DFT-r2SCAN run on VRh5Ir6 (Immm) finished: optical reflectivity R at 450 nm = 75 %, optical reflectivity R at 550 nm = 77 %, optical reflectivity R at 633 nm = 77 %, optical reflectivity R at 650 nm = 77 %
DFT-r2SCAN run on Mn3Ni24Ge5 (R-3m) (remark: the magnetic order is undecided) finished: magnetic moment per atom = 0.6 Bohr magnetons per atom
r2SCAN+rVV10 run on ScAl3 (100) [Pm-3m]/Nb5Te4 (110) [I4/m] interface finished: work of separation per unit area = 1.16 J m⁻², shortest distance across the interface = 2.74 angstrom, contact potential = -0.0814 eV
DFT-r2SCAN run on ErIrSn (P-62m) (remark: 4f levels left out) finished: theoretical energy band gap = 0.0 eV
TASK run on Cu4Cd2Si2Te5S3 (P1) finished: theoretical energy band gap = 1.1 eV
DFT (LDA) run on Ni2In3 (P-3m1), Ta substituting for Ni, 1 in 12 (remark: doubtful: it includes the strain energy of another functional's geometry) finished: substitutional energy = 2.4 eV
DFT-r2SCAN run on CaTi2Rh2 (I4/mmm) finished: bare Drude plasma energy = 3.02 eV, energy of the lowest-lying plasmon = 11.47 eV, solar-weighted absorptance of an optically thick sample = 49 %, fraction of daylight transmitted by a 10-nm-thick film = 32 %, hyperbolic spectral bandwidth Δ(ħω) = 0.00 eV, average interband ε₂ between 800 and 2500 nm = 27
r2SCAN+U+rVV10 run on Rb3Cd2FeCl9 (C2/m) finished: principal component of the electric field gradient at the cadmium site = -1.11 ×10²¹ V/m², asymmetry parameter of the electric field gradient at Cd = 0.20, principal component of the electric field gradient at the iron site = 20.1 ×10²¹ V/m², asymmetry parameter of the electric field gradient at Fe = 0.10
DFT-r2SCAN run on SrC8 (P6/mmm) finished: formation enthalpy = -0.1 eV atom⁻¹
r2SCANh run on K2S5 (C2/m) finished: theoretical energy band gap = 2.3 eV
r2SCAN+U run on double perovskite NiMnIn2O6, at T = 300 K finished: κL along a = 3.2 W/(m K), κph ∥ b = 4.1 W/(m K), LTC along the c-axis = 3.0 W/(m K)
DFT-r2SCAN run on YAl2Si2 (P-3m1) finished: formation enthalpy = -0.4 eV atom⁻¹
r2SCAN+U run on BiCr2WO8 (Cmmm) finished: modulus of rigidity = 97.7 GPa, elastic modulus (E) = 252 GPa, Poisson's coefficient ν = 0.29, mass density = 7.56 g/cm3, modulus of hydrostatic compression = 199 GPa, elastic anisotropy index Aᵁ = 1.5
DFT-r2SCAN run on TaCoNiPt (Pmmm) finished: maximum sphere-projected spin moment = 0.87 μ_B
DFT-r2SCAN run on SrAgSCl (P4/nmm), under uniaxial strain of -2.4% in the [001] direction finished: theoretical energy band gap = 1.6 eV
r2SCAN+rVV10 and r2SCAN run on In7AlAs8 (F-43m) (remark: signs depend on the cell's orientation) finished: piezoelectric coefficient e14 = 0.07 C/m²